| formula | symmetry | method | result |
|---|---|---|---|
| trigonal ordered Ga<sub>0.5</sub>Al<sub>1.5</sub>BN<sub>3</sub> | P3m1 | PET-OMat-S (machine-learned potential) | unit cell volume 111.6 Å³; number of atoms in the cell 12; volume per atom 9.300 Å³ |
| cubic ordered GaP<sub>0.75</sub>Sb<sub>0.25</sub> | P-43m | r2SCAN | volume of the unit cell (8 atoms) 177.7 Å³; volume per atom 22.22 Å³ |
| monoclinic Ge<sub>3</sub>WN<sub>6</sub> | P2<sub>1</sub> | r2SCAN | conventional cell volume (20 atoms) 284.8 Å³ |
| B1 yttrium monobismuthide | - | PBE | cell volume V 253.8 Å³; number of formula units Z 4 |
| trigonal Pt<sub>2</sub>Si<sub>3</sub> | P-3m1 | r2SCAN | volume of the conventional unit cell 79.95 Å³; number of formula units Z 1; volume per atom 15.99 Å³ |
| monoclinic chromium(III) tantalate | P2/c | r²SCAN+U | conventional cell volume (12 atoms) 128.3 Å³ |
| chalcopyrite ZnSiSb<sub>2</sub> | - | r²SCAN+D3(BJ)-ATM | cell volume 433.6 Å³; number of atoms in the cell 16 |
| orthorhombic Rb<sub>2</sub>CdICl<sub>3</sub> | Immm | PBE+D3(BJ) | cell volume V (14 atoms) 504.6 Å³ |